Calculated properties

We ran r2SCAN+rVV10 on amorphous hafnium yttrium silicon oxynitride (Hf₀.₅₈Y₀.₃₃Si₀.₀₉O₁.₂₈₉N₀.₃₆₄) (remark: a learned potential made the glass) and found that its harmonic heat capacity (500 K) is 0.365 J/(g K) and its harmonic heat capacity (600 K) is 0.377 J/(g K).
When amorphous zinc tin oxide (Sn/(Zn+Sn) = 0.48) is calculated with r2SCAN+rVV10 (remark: a learned potential made the glass), the harmonic heat capacity (500 K) is 0.487 J/(g K) and the harmonic heat capacity (600 K) is 0.502 J/(g K).
We ran r2SCAN+rVV10 on amorphous C86B8H6 at 3.199 g/cm³ (remark: a learned potential made the glass; the glass is under strong stress) and found that its harmonic heat capacity (100 K) is 0.0508 J/(g K), its harmonic heat capacity (150 K) is 0.153 J/(g K), its harmonic heat capacity (200 K) is 0.298 J/(g K), its harmonic heat capacity (250 K) is 0.468 J/(g K), its harmonic heat capacity (300 K) is 0.645 J/(g K) and its harmonic heat capacity (400 K) is 0.974 J/(g K).
We ran r2SCAN+rVV10 on a-Bi₀.₅₃Pb₀.₂₈Al₀.₁₉Ox (remark: a learned potential made the glass) and found that its harmonic heat capacity (100 K) is 0.136 J/(g K), its harmonic heat capacity (150 K) is 0.178 J/(g K), its harmonic heat capacity (200 K) is 0.209 J/(g K), its harmonic heat capacity (250 K) is 0.231 J/(g K), its harmonic heat capacity (300 K) is 0.246 J/(g K) and its harmonic heat capacity (400 K) is 0.266 J/(g K).
When amorphous hafnium aluminum silicon oxynitride (Hf₀.₅Al₀.₃₉Si₀.₁₁O₁.₄₇₅N₀.₂₂) is calculated with r2SCAN+rVV10 (remark: a learned potential made the glass), the harmonic heat capacity (100 K) is 0.133 J/(g K), the harmonic heat capacity (150 K) is 0.208 J/(g K), the harmonic heat capacity (200 K) is 0.272 J/(g K), the harmonic heat capacity (250 K) is 0.322 J/(g K), the harmonic heat capacity (300 K) is 0.361 J/(g K) and the harmonic heat capacity (400 K) is 0.413 J/(g K).
We ran r2SCAN+rVV10 on amorphous Hf62Si38 oxynitride with 37% N (remark: a learned potential made the glass) and found that its harmonic heat capacity (500 K) is 0.386 J/(g K) and its harmonic heat capacity (600 K) is 0.404 J/(g K).
We ran r2SCAN+rVV10 on a-Ge–As–Te–S (11 at.% Ge, 30 at.% As, 43 at.% Te and 16 at.% S) (remark: a learned potential made the glass) and found that its harmonic heat capacity (100 K) is 0.196 J/(g K), its harmonic heat capacity (150 K) is 0.230 J/(g K), its harmonic heat capacity (200 K) is 0.247 J/(g K), its harmonic heat capacity (250 K) is 0.256 J/(g K), its harmonic heat capacity (300 K) is 0.262 J/(g K) and its harmonic heat capacity (400 K) is 0.267 J/(g K).
We ran r2SCAN+rVV10 on a-Ta₀.₅₈Ge₀.₂₅Zn₀.₀₉Al₀.₀₈Ox (remark: a learned potential made the glass) and found that its harmonic heat capacity (100 K) is 0.148 J/(g K), its harmonic heat capacity (150 K) is 0.217 J/(g K), its harmonic heat capacity (200 K) is 0.271 J/(g K), its harmonic heat capacity (250 K) is 0.312 J/(g K), its harmonic heat capacity (300 K) is 0.344 J/(g K) and its harmonic heat capacity (400 K) is 0.388 J/(g K).
When a-Si₀.₅Al₀.₃₇Mg₀.₁₃Ox is calculated with r2SCAN+rVV10 (remark: a learned potential made the glass), the harmonic heat capacity (500 K) is 0.998 J/(g K) and the harmonic heat capacity (600 K) is 1.06 J/(g K).
When amorphous Hf31Al30Ti21Y18 oxide is calculated with r2SCAN+rVV10 (remark: a learned potential made the glass), the harmonic heat capacity (500 K) is 0.513 J/(g K) and the harmonic heat capacity (600 K) is 0.533 J/(g K).
When Zr–Cu amorphous alloy (54 at.% Zr and 46 at.% Cu) is calculated with r2SCAN (remark: a learned potential made the glass), the harmonic heat capacity (100 K) is 0.223 J/(g K), the harmonic heat capacity (150 K) is 0.268 J/(g K), the harmonic heat capacity (200 K) is 0.288 J/(g K), the harmonic heat capacity (250 K) is 0.298 J/(g K), the harmonic heat capacity (300 K) is 0.304 J/(g K) and the harmonic heat capacity (400 K) is 0.310 J/(g K).
When a-SiNH (atomic ratio Si:N:H = 43:29:28, 2.331 g/cm3) is calculated with r2SCAN+rVV10 (remark: a learned potential made the glass), the harmonic heat capacity (100 K) is 0.238 J/(g K), the harmonic heat capacity (150 K) is 0.407 J/(g K), the harmonic heat capacity (200 K) is 0.561 J/(g K), the harmonic heat capacity (250 K) is 0.696 J/(g K), the harmonic heat capacity (300 K) is 0.810 J/(g K) and the harmonic heat capacity (400 K) is 0.981 J/(g K).
We ran r2SCAN+rVV10 on a-Si₃C₇ (2.770 g/cm3) (remark: a learned potential made the glass) and found that its harmonic heat capacity (100 K) is 0.160 J/(g K), its harmonic heat capacity (150 K) is 0.326 J/(g K), its harmonic heat capacity (200 K) is 0.488 J/(g K), its harmonic heat capacity (250 K) is 0.634 J/(g K), its harmonic heat capacity (300 K) is 0.759 J/(g K) and its harmonic heat capacity (400 K) is 0.953 J/(g K).
When amorphous Ba50Hf27Ta23 oxide is calculated with r2SCAN+rVV10 (remark: a learned potential made the glass), the harmonic heat capacity (500 K) is 0.323 J/(g K) and the harmonic heat capacity (600 K) is 0.332 J/(g K).
We ran r2SCAN+rVV10 on a-TiPbOx (Ti:Pb = 79:21) (remark: a learned potential made the glass) and found that its harmonic heat capacity (500 K) is 0.562 J/(g K) and its harmonic heat capacity (600 K) is 0.581 J/(g K).
When a-Bi₀.₅Pb₀.₅Ox is calculated with r2SCAN+rVV10 (remark: a learned potential made the glass; the cells have voids), the harmonic heat capacity (500 K) is 0.232 J/(g K) and the harmonic heat capacity (600 K) is 0.236 J/(g K).